Calculated properties

According to r2SCAN meta-GGA, HfTbNa3O5 (P4/nmm, No. 129) (remark: 4f moments left out) has a net magnetic moment of 0.00 μB/formula unit.
At the vdW-DF2 level, Ni3Pt4Mn (I4/mmm, No. 139) shows a total spin moment per formula unit of 5.04 μB.
At the r2SCAN+rVV10 level, CsCl-type PdLi shows a magnetic moment per formula unit of 0.00 μB.
According to optB86b-vdW, iron phosphorus trisulfide (C2/m, No. 12) has a net magnetic moment of 0.00 μB per formula unit.
According to r2SCAN meta-GGA, Hf2IrN2 (I4/mmm) has a magnetic moment of 0.00 μB/formula unit.
According to r2SCAN meta-GGA, Ru3CeSi2 (P6/mmm, No. 191) has a magnetic moment of 0.46 μB per formula unit.
According to r2SCAN meta-GGA, AlMnFe2 (I4/mmm, No. 139) has a total spin moment per formula unit of 0.00 μB.
At the DFT (PBEsol) level, Ga8RuCo5Fe2 (I4/mmm, No. 139) shows a magnetic moment of 0.44 μB per formula unit.
According to r2SCAN meta-GGA, ZnF2 (Pbcn) has a magnetic moment of 0.00 μB per formula unit.
At the r2SCAN meta-GGA level, CuNiCo2 (R3m, No. 160) (remark: other calculations of this phase find no net moment) shows a total magnetic moment per formula unit of 4.18 μB.
According to r2SCAN meta-GGA, ZrTi3Zn8 (P3m1) has a net moment per formula unit of 5.34 μB.
At the r2SCAN meta-GGA level, AlZnTa (P4122, No. 91) shows a total magnetic moment of 0.00 μB/formula unit.
According to r2SCAN+U, CrSO4F (C2/c, No. 15) has a total magnetic moment per formula unit of 0.00 μB.
At the r2SCAN meta-GGA level, Ga3Pt12Sb (P4/mmm, No. 123) shows a net magnetic moment of 0.00 μB/formula unit.
According to r2SCAN meta-GGA, Ni4Co2U3 (Cmcm, No. 63) (remark: the magnetic order is undecided) has a net moment of 0.00 μB/formula unit.
According to r2SCAN+D3(BJ), CuCd2As2O8 (P-1) (remark: other calculations of this phase find no net moment) has a net magnetic moment of 1.00 μB/formula unit.
At the DFT (PBEsol) level, MnFe2In3 (P4/mmm) (remark: another spin order may be lower) shows a total magnetic moment per formula unit of 7.52 Bohr magnetons.
According to vdW-DF-cx, SnSb2Te4 (R-3m, No. 166) has a net magnetic moment of 0.00 μB/formula unit.
According to DFT (PBEsol), NiCo4RhIr2 (P4/mmm, No. 123) has a magnetic moment of 4.62 μB per formula unit.
At the r2SCANh level, monoclinic Ni3Ta shows a magnetic moment per formula unit of 0.00 μB.
At the r2SCAN meta-GGA level, SnNi2Ce2 (Immm, No. 71) shows a total magnetic moment per formula unit of 1.20 Bohr magnetons.
According to r2SCAN meta-GGA, Ta2S (P4/nmm) has a total spin moment of 0.00 μB per formula unit.
According to r2SCAN meta-GGA, Fe6TiP4 (P-6m2, No. 187) has a total spin moment per formula unit of 0.00 μB.
At the r2SCAN+D3 level, CrS (C2/c) (remark: D3 may have made this false; in its own antiferromagnetic order) shows a net magnetic moment of 0.00 μB per formula unit.